Calculated properties

According to r2SCAN meta-GGA, HfGa$_3$ on β-Ga$_2$O$_3$(001) has an interface energy of 0.02 J/m².

According to MS-PBEl, orthorhombic ordered Mg$_{1.5}$Zn$_{0.5}$Cu (Cmmm) (on the lattice of Mg3Au2Zn) has a density of states within about 0.2 eV of the Fermi level of 0.306 states/eV per atom.

At the GGA-PBEsol level, cubic NbMnFe$_4$ (F$\bar{4}$3m) shows a current weighted mean free path at 300 K of 6.4 nm and a currents spin polarisation towards the majority of 42 %.

At the r²SCAN+U level, rhombohedral RaNi$_3$V$_2$O$_8$(OH)$_2$ (R$\bar{3}$m) shows an energy above hull of 0.0 meV/atom, a density of 5.22 g/cm³ and a formation energy with spin-orbit coupling of -2.005 eV/atom.

At the r²SCAN+rVV10 level, rhombohedral La$_8$Ir$_3$PtTe$_4$ (R$\bar{3}$m) shows a unscreened plasma energy of free electrons of 3.46 eV, a least unscreened plasma energy over polarisations of 3.38 eV, a lowest plasmon of 13.30 eV, a sunlight absorbed by an opaque piece of 61 %, a daylight through a 10 nm film of 44 % and a width of hyperbolic range of 0.00 eV.

At the r²SCAN+rVV10 level, Li2VF6 (P42/mnm) shows a calculated band gap of 0.87 eV.

According to r²SCAN+rVV10, the tantalum dioxide (100)/tetragonal hafnium oxide (100) interface, coincidence cell 2 (remark: this method failed a lab check: work of separation) has a work of separation of 1.70 J/m².

According to r2SCAN meta-GGA, orthorhombic silver metagermanate (Cmc2$_1$) has a magnetic moment of 0.00 μB/atom.

According to r²SCAN+rVV10, a (0001)-oriented palmierite-type strontium orthovanadate surface has a surface energy of 0.96 J/m2.

According to r²SCAN+rVV10, monoclinic Ba$_2$(CN$_2$)ICl (Cm) has a distance to the next valence band of 0.00 eV.

At the isotropic Eliashberg theory in r²SCAN level, InSnBi (R3m) shows a superconducting temperature by isotropic Eliashberg theory of 7.2 K.

According to r²SCAN shifted to the HSE06 gap, monoclinic CsTlCrO$_4$ (P2$_1$/m) has a refractive index at long wavelengths of 2.04, an electronic permittivity of 4.17, a refractive index at 589 nm of 2.13, a birefringence at long wavelengths of 0.099, a birefringence at 589 nm of 0.133 and a Abbe number of 15.